[DFT-r2SCAN] HfZr3P4 in P-3m1, +1.12% shear strain between [11-20] and [1-100]: mean nearest-neighbour (NN) spacing = 2.607 Å, min. P–1NN distance = 2.566 Å, maximum distance from P to its first-shell neighbors = 2.735 Å
[HSE06+D3] NbS2Br2 in C2/m, sheet, 1 layer: mean nearest-neighbour (NN) spacing = 2.375 Å, z_max − z_min of the atomic positions = 4.029 Å, lattice parameter a = 6.597 Å, b lattice parameter = 11.28 Å
[DFT-r2SCAN] WNi4 in I4/m, +2% uniaxial strain along [100], other dimensions held: mean nearest-neighbour (NN) spacing = 2.512 Å, min. Ni–1NN distance = 2.510 Å, maximum distance from Ni to its first-shell neighbors = 2.585 Å
[DFT-PBEsol] cubic NiRhPdGa in F-43m, +2% (001) biaxial strain, out-of-plane dimension fixed: mean nearest-neighbour (NN) spacing = 2.601 Å, min. Pd–1NN distance = 2.601 Å, maximum distance from Pd to its first-shell neighbors = 2.601 Å